Computed values

r2SCAN+rVV10 gives tin-119 Mössbauer spectra of Sn2GeSe3 in Immm, orthorhombic a δIS (Sn, rel. to CaSnO3 or SnO2) of 3.64 mm/s, a tin quadrupole splitting Δ of 0.11 mm/s and a Vzz(Sn) of -1.27 ×10²¹ V/m².